First-principles data

compound, space group, theory, remark, total magnetic moment per formula unit [Bohr magnetons]
Re3S3Se2Te, P3m1, TASK, another spin order may be lower, 2.80
CrAu4, I4/m, RPBE, other calculations of this phase find no net moment, 4.1
Cu2ScGeS4, Cm, r²SCAN, -, 0.00
Zr5Si2Bi, I4/mcm, r²SCAN, -, 0.00
Eu2TeSe, R-3m, PBEsol, another spin order may be lower, 13.97
LiCuSc2Se4, C2/m, r2SCAN+rVV10, -, 0.00
orthorhombic lanthanum gallate, Pnma, r²SCAN, -, 0.00
V3Se3S, P21/m, r²SCAN, -, 0.00
CsCu2Sc3Te6, C2/m, r²SCAN, -, 0.00
ZrPdHg, Pnma, r²SCAN, -, 0.00
ZnReF6, R-3, vdW-DF-cx+U+SOC, other calculations of this phase find no net moment, 2.89
ZnBeS2, P41212, r2SCAN+rVV10, -, 0.00
Li3NbS4, I-43m, HSEsol, -, 0.00
CsNa2TlHfO4, Ima2, r2SCAN+rVV10, -, 0.00
SrBi2O4, C2/m, r2SCAN+rVV10, -, 0.00
BaVNiAs2, I-4m2, PBEsol, another spin order may be lower, 1.02
YBeAl, P63/mmc, r²SCAN, -, 0.00
Y4MnFe3O12, Pc, r²SCAN, -, 0.00
Li2Sb, Pmmn, r²SCAN, -, 0.00
Sr2K2NiO2Te2, I4/mmm, HSE06, not the ground state, 2.00
Be15Si2P10, Imm2, r²SCAN, -, 0.00
Pt7Cu, Fm-3m, r²SCAN, -, 0.00
Rb2ZnSnTe4, Fddd, r2SCAN+rVV10, -, 0.00
ZrTi4N, C2/c, PBEsol, -, 0.00